Computed values

compound; method; remark; (V_compound − V_elements)/V_elements [%]; enthalpy of formation [eV/atom]; energy relative to competing phases [eV/atom]
Cu₉In₄ alloyed with Pt at 7 of 36 Cu positions; DFT (r2SCAN); it fails the test of stability; -9.23; -0.166; 0.084